We ran r²SCAN on BGe3Mn5 [P63/mcm, No. 193] and found that its normalized volume derivative of the magnetic moment, (V/M)(dM/dV) is 0.84 and its inverse volume compressibility is 136 GPa.
When Ba2Ca3Sr5 [C2/m, No. 12] is calculated with r²SCAN, the normalized volume derivative of the magnetic moment, (V/M)(dM/dV) is 0.14 and the inverse volume compressibility is 11.3 GPa.
We ran r2SCAN+rVV10 on Y5CoSb2 [Pnma] and found that its normalized volume derivative of the magnetic moment, (V/M)(dM/dV) is 2.29 and its inverse volume compressibility is 64.0 GPa.
We ran r²SCAN on Co11Ge5Mn4 [R-3m, No. 166] and found that its normalized volume derivative of the magnetic moment, (V/M)(dM/dV) is 0.76 and its inverse volume compressibility is 189 GPa.
When ZrMnGe [P4/nmm] is calculated with r²SCAN, the normalized volume derivative of the magnetic moment, (V/M)(dM/dV) is 0.67 and the inverse volume compressibility is 119 GPa.
We ran r²SCAN on Al4Fe3Pt [P4/mmm, No. 123] and found that its normalized volume derivative of the magnetic moment, (V/M)(dM/dV) is 2.20 and its inverse volume compressibility is 138 GPa.
When Nb6PdV [I4/mmm, No. 139] is calculated with r²SCAN, the normalized volume derivative of the magnetic moment, (V/M)(dM/dV) is 7.93 and the inverse volume compressibility is 171 GPa.
When Ba8In2Mg [C2/m, No. 12] is calculated with r²SCAN, the normalized volume derivative of the magnetic moment, (V/M)(dM/dV) is 3.74 and the inverse volume compressibility is 12.0 GPa.
We ran r²SCAN on Ca2LaO6Pt [P21/c, No. 14] and found that its normalized volume derivative of the magnetic moment, (V/M)(dM/dV) is 0.09.
We ran r²SCAN on Cr5Se8Zn [F-43m, No. 216] and found that its normalized volume derivative of the magnetic moment, (V/M)(dM/dV) is 0.38 and its inverse volume compressibility is 76.8 GPa.
When Pt3Rh5 [P4/mmm, No. 123] is calculated with r²SCAN, the normalized volume derivative of the magnetic moment, (V/M)(dM/dV) is 14.0 and the inverse volume compressibility is 269 GPa.
We ran r2SCAN+U on NbNiO6Sr2 [I4/m, No. 87] and found that its normalized volume derivative of the magnetic moment, (V/M)(dM/dV) is 1.99 and its inverse volume compressibility is 158 GPa.